- RhSbS (pyrite type, P213, Z = 4, 298 K, ordered): unit cell volume (experimental) 218.9 Å³, or 18.24 Å³ per atom